Simulation summary

1. PtCuGa4 (space group P4/mmm, tetragonal): DFT-r2SCAN calculated band gap 0.0 eV
2. Na4Pt3O8 (space group R-3m, rhombohedral): DFT-r2SCAN electrons per atom (filled shells, Pt 5d) 7.7, band centre from the valence band top (filled shells, Pt 5d) -3.98 eV, electrons per atom (filled shells, O 2p) 5.0, band centre from the valence band top (filled shells, O 2p) -3.76 eV
3. cubic perovskite LaGaO3: vdW-DF-C09 mean electron effective mass 0.57 electron masses
4. Cu6GaSi (space group Pmm2, orthorhombic): DFT-r2SCAN field gradient Vzz (Ga) 0.98 ×10²¹ V/m², field gradient's asymmetry (Ga) 0.48, quadrupole coupling size (Ga) 4.06 MHz, highest NQR line (Ga) 2.11 MHz, field gradient Vzz (Si) -0.93 ×10²¹ V/m², field gradient's asymmetry (Si) 0.25